Computed values

| Compound | Symmetry | Method | n-type doping limit below the conduction band minimum [eV] | p-type Fermi level limit above E_v [eV] |
|---|---|---|---|---|
| CaPbO3 | P-1 | the study of doping limits (r²SCAN, against HSE06's band edges) | -0.42 | 1.48 |
| WMn2P12 | C2/c, no. 15 | the study of doping limits (r²SCAN, against HSE06's band edges) | -1.17 | -0.64 |